Computed values

formula	symmetry	method	remark	magnetic moment [μB per formula unit]
B2 TiCo	Pm3̄m	PW91	-	0.78
NiFe2Cl6	P21	r²SCAN+U+rVV10	the magnetic order is undecided	10.00
Na2Zn(N3)4	I-42m	DFT-r2SCAN	-	0.00
Ca2RhO3	Immm	DFT-r2SCAN	-	1.00
rhombohedral ScHf₂Fe₉	R3̄m	DFT-r2SCAN	-	17.52
orthorhombic Mn₅Pd₂	Immm	DFT-r2SCAN	-	0.00
BaZnS2	Pnma	DFT-r2SCAN	-	0.00
Ba8ZrTi7O24	I4mm	r²SCAN+rVV10	-	0.00
orthorhombic LiMoO₂(AsO₄)	Pna2₁	DFT-r2SCAN	-	0.00
Mn2Pb	P63/mmc	DFT-HSE06	another spin order may be lower	8.90
cubic V₄AlTe₈	F4̄3m	WC	-	6.56
rhombohedral Ba₅SrC₁₂O₁₂N₁₂	R3	r²SCAN+rVV10	-	0.00
PrRhBr	P-3m1	r²SCAN+D4	4f moments left out	0.00
YCo2In	Pmma	DFT-r2SCAN	the magnetic order is undecided	0.00
Zn2Si2SbAs3	C2	DFT-r2SCAN	-	0.00
tetragonal Cu₂PtSiSe₄	I4̄2m	DFT-HSE06	-	0.00